DFT results

the hexagonal ZrB2 (11-20)/cubic GaP (100) contact, coincidence cell 2 was studied in r2SCAN+rVV10 with HSE06 band edges (remark: this method failed a lab check: a barrier's change between two metals on one substrate), where its ΦBn equals 1.33 eV and its ΦBp equals 0.884 eV.

Ga2AuZr (P4/mmm) was studied in r2SCAN, where its average volume per atom equals 17.5 A^3/atom.

V4MgO8 (Cm) was studied in r2SCAN+U, where its magnetic moment per atom equals 0.46 μ_B/atom.

Within r2SCAN, Na3B6O10Br (Pnma) is found to have a rigidity modulus of 32.8 GPa, a Young modulus of 79.6 GPa, a Poisson ratio of 0.21, a theoretical density of 2.62 g/cc, a bulk modulus B of 42.0 GPa and a Ranganathan–Ostoja-Starzewski anisotropy index of 1.4.

AcSrK2O4 (P2/m) was studied in r2SCAN, where its enthalpy of formation equals -2.36 eV/atom.

Within PBEsol, In2Au3Pd2Ni2 (P1) (P1 order) is found to have an average volume per atom of 15.5 A^3/atom.

the (10-11) Rh4Sc3Ca surface (R-3m) (outermost layer Rh, subsurface Sc and Rh) was studied in r2SCAN, where its work function φ equals 3.63 eV.

Within r2SCAN, Cu3CaBa2F14 (C2/c) (at 300 K) is found to have a phonon thermal conductivity of 1.2 W m-1 K-1, an isotopically pure κph of 1.2 W m-1 K-1, a lattice thermal conductivity at a grain size of 100 nm of 1.1 W m-1 K-1, a thermal diffusivity of the lattice of 0.46 mm²/s, a volumetric specific heat at constant volume of 2.71 MJ/(m³ K) and an anharmonic linewidth/frequency (heat-capacity-weighted, %) of 4.2.

Within r2SCAN+rVV10, a tetragonal Mn2Au (001)/tetragonal CdZnTe2 (100) [zincblende (110)] junction (remark: this method failed a lab check: work of separation) is found to have a work of separation of 1.44 J m-2.

C3H6P2O3 (Pmn21) was studied in HSE06, where its computed electronic band gap equals 6.08 eV.

Na3PaPu2Te6 (C2/m) was studied in r2SCAN+rVV10, where its magnetic moment on the protactinium atom equals 1.19 μB and its magnetic moment on the plutonium atom equals 5.21 μB.

Ti6C2N (P42/mnm) was studied in r2SCAN, where its average linear thermal expansivity at T = 300 K equals 5.4 ppm/°C, its linear thermal expansivity α averaged over the range 300–1000 K equals 6.7 ppm/°C, its direction-averaged linear thermal expansivity at 300 K from a full quasi-harmonic calculation equals 5.5 ppm/°C, its electronic contribution to the thermal expansion coefficient equals 0.1 ppm/°C, its mode-averaged Grüneisen parameter ⟨γ⟩ at T = 300 K equals 1.26 and its thermal pressure slope αV·KT at 300 K equals 3.2 MPa/K.

Ga4AgSr2Ge3 (P-4m2) was studied in r2SCAN, where its energy width ΔE of the hyperbolic window equals 0.05 eV and its mean interband ε″ (800–2500 nm) equals 33.

Within r2SCAN, MoWSi4 (P4/mmm) is found to have a (ρλ)_max (worst transport axis) of 59.9 ×10⁻¹⁶ Ω m².

CuGeAsS (R3m) was studied in GW (G0W0 from HSE06), where its VBM quasiparticle weight Z equals 0.73 and its Z(CBM) equals 0.77.

CuK2P2O7 (Pnma) was studied in r2SCAN, where its splitting between the top valence band and the next same-spin band equals 0.00 eV.